Computed values

| Formula | Symmetry | Theory | Remark | Result |
|---|---|---|---|---|
| SnAg2Cl4 | I41/amd | r2SCAN+rVV10 | - | unit cell volume 665.6 Å³; number of formula units Z 4 |
| MnNiO3 | Cmcm | r2SCAN+rVV10 | - | cell volume 181.0 Å³; number of atoms in the cell 20; volume per atom 9.050 Å³ |
| AuPd3Ca2 | R-3m | r2SCAN | - | volume of the unit cell (hexagonal axes) 348.5 Å³; number of atoms in the cell 18; volume per atom 19.36 Å³ |
| AuSeO3 | P-1 | optB86b-vdW | - | unit cell volume 156.6 Å³; number of atoms in the cell 10 |
| SnCSi10 | Cm | GFN1-xTB (tight binding) | - | unit-cell volume 488.5 Å³; number of atoms in the cell 24; volume per atom 20.35 Å³ |
| Ba2Ca2Ag4TeS3F4 | I4mm | SevenNet-l3i5 (machine-learned potential) | - | volume of the conventional unit cell 664.3 Å³; number of atoms in the cell 32 |
| TlICl | P21/c | r2SCAN+rVV10 | - | unit cell volume (Z = 4) 434.6 Å³ |
| YLaIn4 | F-43m | r2SCAN | doubtful | cell volume (Z = 4) 629.8 Å³ |
| Ti11Sc9Si12 | P-62m | r2SCAN | - | unit-cell volume (32 atoms) 546.9 Å³ |
| Nb2VCN2 | Immm | PBE | doubtful | unit cell volume 124.1 Å³; number of formula units Z 2 |
| TiNbO4 | Cmmm | PBE | - | unit-cell volume 136.1 Å³; number of atoms in the cell 12; volume per atom 11.34 Å³ |
| WReO6 | P4/mmm | AM05 | - | volume of the conventional unit cell 108.3 Å³; number of atoms in the cell 8; volume per atom 13.54 Å³ |
| enargite-type Cu3PSe4 | - | r2SCAN | - | volume of the conventional unit cell 326.4 Å³; number of atoms in the cell 16 |
| Pt8Ge | I4/mmm | r2SCAN | - | unit cell volume (18 atoms) 273.6 Å³ |
| Pt3Sr4Ge | Pmm2 | r2SCAN | - | cell volume V 221.7 Å³; number of atoms in the cell 8; volume per atom 27.71 Å³ |
| GaBeLu | P63/mmc | r2SCAN | - | volume of the conventional unit cell 101.8 Å³; number of atoms in the cell 6 |
| Ir2Na | Fd-3m | HSE06 | - | cell volume (Z = 8) 401.2 Å³ |
| Pu | Fddd | r2SCAN | - | cell volume V (8 atoms) 138.3 Å³ |
| TaNaO3 | Amm2 | SevenNet-0+D3(BJ) (machine-learned potential) | doubtful | cell volume (10 atoms) 124.6 Å³ |
| CsVF3 | P63/mmc | r2SCAN+U+rVV10 | - | volume of the conventional unit cell (10 atoms) 176.7 Å³ |
| CuLaOSe | P4/nmm | HSE06+D3 | - | unit-cell volume 137.7 Å³; number of atoms in the cell 8; volume per atom 17.21 Å³ |
| α-Sn | Fd-3m | SevenNet-0 (machine-learned potential) | - | volume of the conventional unit cell 293.1 Å³; number of atoms in the cell 8 |
| ordered Mg0.2Zn0.8O | R3m | rigid-ion Morse (force field) | - | cell volume (hexagonal axes) 352.3 Å³; number of atoms in the cell 30; volume per atom 11.74 Å³ |
| Z-phase CrTaN | P4/nmm | HSE06 | - | cell volume V 65.34 Å³; number of formula units Z 2; volume per atom 10.89 Å³ |